DFT results

When In$_{2}$(C$_{2}$O$_{4}$)(SeO$_{3}$)$_{2}$·4H$_{2}$O (P-1) is calculated with r²SCAN+rVV10, the 24 component of the elastic stiffness tensor in Voigt notation is -3.7 GPa, the 25 component of the elastic stiffness tensor in Voigt notation is 1.7 GPa, the 26 component of the elastic stiffness tensor in Voigt notation is 5.6 GPa, the 34 component of the elastic stiffness tensor in Voigt notation is -17.9 GPa, the 35 component of the elastic stiffness tensor in Voigt notation is 1.1 GPa and the 36 component of the elastic stiffness tensor in Voigt notation is 4.1 GPa. When Na$_{2}$CuF$_{4}$ (P2$_{1}$/c) is calculated with DFT (r2SCAN), the 44 component of the elastic stiffness tensor in Voigt notation is 32.6 GPa, the 55 component of the elastic stiffness tensor in Voigt notation is 23.7 GPa, the 66 component of the elastic stiffness tensor in Voigt notation is 30.0 GPa, the 15 component of the elastic stiffness tensor in Voigt notation is 10.2 GPa, the 25 component of the elastic stiffness tensor in Voigt notation is 1.3 GPa and the 35 component of the elastic stiffness tensor in Voigt notation is 10.7 GPa. We ran DFT (r2SCAN) on Ag3AuS2 (R32) and found that its 11 component of the elastic stiffness tensor in Voigt notation is 66.6 GPa, its 12 component of the elastic stiffness tensor in Voigt notation is 52.0 GPa, its 13 component of the elastic stiffness tensor in Voigt notation is 34.9 GPa, its 33 component of the elastic stiffness tensor in Voigt notation is 58.8 GPa, its 44 component of the elastic stiffness tensor in Voigt notation is 1.6 GPa and its 14 component of the elastic stiffness tensor in Voigt notation is -1.4 GPa. When Sc$_{3}$Ge$_{2}$ (P4/mbm) is calculated with DFT (r2SCAN), the 11 component of the elastic stiffness tensor in Voigt notation is 193 GPa, the 12 component of the elastic stiffness tensor in Voigt notation is 45.0 GPa, the 13 component of the elastic stiffness tensor in Voigt notation is 50.3 GPa, the 33 component of the elastic stiffness tensor in Voigt notation is 153 GPa, the 44 component of the elastic stiffness tensor in Voigt notation is 72.5 GPa and the 66 component of the elastic stiffness tensor in Voigt notation is 29.4 GPa. When FeH$_{2}$C$_{8}$O$_{8}$F$_{12}$ (P-1) is calculated with r²SCAN+U+rVV10, the 45 component of the elastic stiffness tensor in Voigt notation is -0.9 GPa, the 46 component of the elastic stiffness tensor in Voigt notation is -3.9 GPa and the 56 component of the elastic stiffness tensor in Voigt notation is 0.4 GPa. We ran r²SCAN+U on Y$_{2}$FeCrO$_{6}$ (P2$_{1}$/c) and found that its 46 component of the elastic stiffness tensor in Voigt notation is -1.7 GPa. We ran r²SCAN+U on Cs$_{3}$Mo$_{6}$O$_{2}$(PO$_{4}$)$_{2}$(P$_{2}$O$_{7}$)$_{4}$ (P-1) and found that its 11 component of the elastic stiffness tensor in Voigt notation is 213 GPa, its 12 component of the elastic stiffness tensor in Voigt notation is 19.2 GPa, its 13 component of the elastic stiffness tensor in Voigt notation is 16.3 GPa, its 22 component of the elastic stiffness tensor in Voigt notation is 70.5 GPa, its 23 component of the elastic stiffness tensor in Voigt notation is 16.7 GPa and its 33 component of the elastic stiffness tensor in Voigt notation is 92.8 GPa. When ScIrSn$_{2}$ (Cmcm) is calculated with DFT (r2SCAN), the 44 component of the elastic stiffness tensor in Voigt notation is 38.3 GPa, the 55 component of the elastic stiffness tensor in Voigt notation is 62.6 GPa and the 66 component of the elastic stiffness tensor in Voigt notation is 40.2 GPa. We ran r²SCAN+rVV10 on Er6CoBr10 (P-1) and found that its 24 component of the elastic stiffness tensor in Voigt notation is -0.6 GPa, its 25 component of the elastic stiffness tensor in Voigt notation is -1.4 GPa, its 26 component of the elastic stiffness tensor in Voigt notation is -7.4 GPa, its 34 component of the elastic stiffness tensor in Voigt notation is -9.5 GPa, its 35 component of the elastic stiffness tensor in Voigt notation is -6.1 GPa and its 36 component of the elastic stiffness tensor in Voigt notation is 0.5 GPa. We ran DFT (r2SCAN) on CaInGa3 (Pmn21) and found that its 11 component of the elastic stiffness tensor in Voigt notation is 104 GPa, its 12 component of the elastic stiffness tensor in Voigt notation is 25.5 GPa, its 13 component of the elastic stiffness tensor in Voigt notation is 27.6 GPa, its 22 component of the elastic stiffness tensor in Voigt notation is 84.9 GPa, its 23 component of the elastic stiffness tensor in Voigt notation is 51.4 GPa and its 33 component of the elastic stiffness tensor in Voigt notation is 88.4 GPa. We ran r²SCAN+U on Mn$_{2}$V$_{3}$Sb(PO$_{4}$)$_{6}$ (P1) and found that its 44 component of the elastic stiffness tensor in Voigt notation is 53.4 GPa, its 55 component of the elastic stiffness tensor in Voigt notation is 59.0 GPa, its 66 component of the elastic stiffness tensor in Voigt notation is 51.0 GPa, its 14 component of the elastic stiffness tensor in Voigt notation is 6.0 GPa, its 15 component of the elastic stiffness tensor in Voigt notation is 3.6 GPa and its 16 component of the elastic stiffness tensor in Voigt notation is -6.3 GPa. When La$_{2}$In$_{3}$Ge$_{2}$ (C2/m) is calculated with DFT (r2SCAN), the 44 component of the elastic stiffness tensor in Voigt notation is 54.1 GPa, the 55 component of the elastic stiffness tensor in Voigt notation is 37.5 GPa, the 66 component of the elastic stiffness tensor in Voigt notation is 35.0 GPa, the 15 component of the elastic stiffness tensor in Voigt notation is 5.4 GPa, the 25 component of the elastic stiffness tensor in Voigt notation is -4.0 GPa and the 35 component of the elastic stiffness tensor in Voigt notation is 3.0 GPa. We ran r²SCAN+rVV10 on C$_{18}$H$_{16}$Cl$_{2}$N$_{4}$O$_{2}$S$_{2}$ (P-1) and found that its 24 component of the elastic stiffness tensor in Voigt notation is 11.2 GPa, its 25 component of the elastic stiffness tensor in Voigt notation is -1.1 GPa, its 26 component of the elastic stiffness tensor in Voigt notation is 3.9 GPa, its 34 component of the elastic stiffness tensor in Voigt notation is 6.4 GPa, its 35 component of the elastic stiffness tensor in Voigt notation is -2.2 GPa and its 36 component of the elastic stiffness tensor in Voigt notation is -1.5 GPa. When Y$_{2}$ScTe (Amm2) is calculated with r²SCAN+rVV10, the 11 component of the elastic stiffness tensor in Voigt notation is 103 GPa, the 12 component of the elastic stiffness tensor in Voigt notation is 48.0 GPa, the 13 component of the elastic stiffness tensor in Voigt notation is 40.0 GPa, the 22 component of the elastic stiffness tensor in Voigt notation is 97.6 GPa, the 23 component of the elastic stiffness tensor in Voigt notation is 20.9 GPa and the 33 component of the elastic stiffness tensor in Voigt notation is 127 GPa. We ran r²SCAN+rVV10 on Mn$_{2}$Te$_{2}$Se (R-3m) and found that its 11 component of the elastic stiffness tensor in Voigt notation is 81.9 GPa, its 12 component of the elastic stiffness tensor in Voigt notation is 30.4 GPa, its 13 component of the elastic stiffness tensor in Voigt notation is 22.6 GPa, its 33 component of the elastic stiffness tensor in Voigt notation is 34.1 GPa, its 44 component of the elastic stiffness tensor in Voigt notation is 9.8 GPa and its 14 component of the elastic stiffness tensor in Voigt notation is -4.1 GPa. We ran DFT (r2SCAN) on Y$_{5}$AgSe$_{4}$ (C2/m) and found that its 11 component of the elastic stiffness tensor in Voigt notation is 112 GPa, its 12 component of the elastic stiffness tensor in Voigt notation is 67.2 GPa, its 13 component of the elastic stiffness tensor in Voigt notation is 43.6 GPa, its 22 component of the elastic stiffness tensor in Voigt notation is 130 GPa, its 23 component of the elastic stiffness tensor in Voigt notation is 34.5 GPa and its 33 component of the elastic stiffness tensor in Voigt notation is 134 GPa. We ran DFT (r2SCAN) on YCu$_{2}$P$_{2}$ (P-3m1) and found that its 11 component of the elastic stiffness tensor in Voigt notation is 191 GPa, its 12 component of the elastic stiffness tensor in Voigt notation is 64.9 GPa, its 13 component of the elastic stiffness tensor in Voigt notation is 75.6 GPa, its 33 component of the elastic stiffness tensor in Voigt notation is 181 GPa, its 44 component of the elastic stiffness tensor in Voigt notation is 35.0 GPa and its 14 component of the elastic stiffness tensor in Voigt notation is 11.6 GPa. We ran DFT (r2SCAN) on ZnSe (P4$_{2}$/mnm) and found that its 11 component of the elastic stiffness tensor in Voigt notation is 59.4 GPa, its 12 component of the elastic stiffness tensor in Voigt notation is 58.3 GPa, its 13 component of the elastic stiffness tensor in Voigt notation is 44.5 GPa, its 33 component of the elastic stiffness tensor in Voigt notation is 116 GPa, its 44 component of the elastic stiffness tensor in Voigt notation is 22.9 GPa and its 66 component of the elastic stiffness tensor in Voigt notation is 20.2 GPa. We ran r²SCAN+U on MgGe$_{4}$V$_{2}$O$_{12}$ (P1) and found that its 24 component of the elastic stiffness tensor in Voigt notation is 17.3 GPa, its 25 component of the elastic stiffness tensor in Voigt notation is -12.8 GPa, its 26 component of the elastic stiffness tensor in Voigt notation is 21.0 GPa, its 34 component of the elastic stiffness tensor in Voigt notation is 9.1 GPa, its 35 component of the elastic stiffness tensor in Voigt notation is 24.7 GPa and its 36 component of the elastic stiffness tensor in Voigt notation is -18.3 GPa. We ran r²SCAN+rVV10 on MgZn$_{2}$Br$_{6}$·6H$_{2}$O (Immm) and found that its 11 component of the elastic stiffness tensor in Voigt notation is 24.1 GPa, its 12 component of the elastic stiffness tensor in Voigt notation is 10.1 GPa, its 13 component of the elastic stiffness tensor in Voigt notation is 17.2 GPa, its 22 component of the elastic stiffness tensor in Voigt notation is 34.5 GPa, its 23 component of the elastic stiffness tensor in Voigt notation is 13.3 GPa and its 33 component of the elastic stiffness tensor in Voigt notation is 28.6 GPa. We ran DFT (r2SCAN) on YNiAg (Cmcm) and found that its 11 component of the elastic stiffness tensor in Voigt notation is 112 GPa, its 12 component of the elastic stiffness tensor in Voigt notation is 61.2 GPa, its 13 component of the elastic stiffness tensor in Voigt notation is 71.1 GPa, its 22 component of the elastic stiffness tensor in Voigt notation is 160 GPa, its 23 component of the elastic stiffness tensor in Voigt notation is 72.1 GPa and its 33 component of the elastic stiffness tensor in Voigt notation is 119 GPa. We ran r²SCAN+rVV10 on EuBr$_{3}$·6H$_{2}$O (P2/c) and found that its 11 component of the elastic stiffness tensor in Voigt notation is 36.0 GPa, its 12 component of the elastic stiffness tensor in Voigt notation is 17.4 GPa, its 13 component of the elastic stiffness tensor in Voigt notation is 17.5 GPa, its 22 component of the elastic stiffness tensor in Voigt notation is 32.1 GPa, its 23 component of the elastic stiffness tensor in Voigt notation is 9.6 GPa and its 33 component of the elastic stiffness tensor in Voigt notation is 38.7 GPa. When ScPdAuGa (F-43m) is calculated with DFT (r2SCAN), the 11 component of the elastic stiffness tensor in Voigt notation is 139 GPa, the 12 component of the elastic stiffness tensor in Voigt notation is 126 GPa and the 44 component of the elastic stiffness tensor in Voigt notation is 20.9 GPa. We ran DFT (r2SCAN) on Cu$_{2}$V$_{2}$O$_{7}$ (P-1) and found that its 24 component of the elastic stiffness tensor in Voigt notation is 4.6 GPa, its 25 component of the elastic stiffness tensor in Voigt notation is 6.3 GPa, its 26 component of the elastic stiffness tensor in Voigt notation is -0.5 GPa, its 34 component of the elastic stiffness tensor in Voigt notation is 8.5 GPa, its 35 component of the elastic stiffness tensor in Voigt notation is 34.7 GPa and its 36 component of the elastic stiffness tensor in Voigt notation is 3.5 GPa.